Computed values

Calculations on Li2BaP4 in Fddd with DFT-r2SCAN yield a K/μ of 2.15, a longitudinal sound velocity of 4.80 km/s, a transverse speed of sound of 2.57 km/s, a Debye-averaged speed of sound of 2.87 km/s, a θ_D of 313 K and a minimum lattice thermal conductivity of 0.74 W/(m·K). With DFT-r2SCAN, we obtain for Sc₈PSe₃S₃ in R3̄m (remark: metallic, and in good metals electrons carry most of the heat) a K/μ of 1.58, a longitudinal sound velocity of 6.27 km/s, a transverse speed of sound of 3.67 km/s, a Debye-averaged speed of sound of 4.07 km/s, a θ_D of 448 K and a minimum lattice thermal conductivity of 1.0 W/(m·K). With r2SCAN+rVV10, we obtain for BaCaMgSbAs in Cmc2₁ a K/μ of 1.50, a longitudinal sound velocity of 4.27 km/s, a transverse speed of sound of 2.54 km/s, a Debye-averaged speed of sound of 2.81 km/s, a θ_D of 268 K and a minimum lattice thermal conductivity of 0.53 W/(m·K). With DFT-r2SCAN, we obtain for CuInZrSe3 in Cmcm a K/μ of 1.82, a longitudinal sound velocity of 3.32 km/s, a transverse speed of sound of 1.87 km/s, a Debye-averaged speed of sound of 2.08 km/s, a θ_D of 216 K and a minimum lattice thermal conductivity of 0.48 W/(m·K).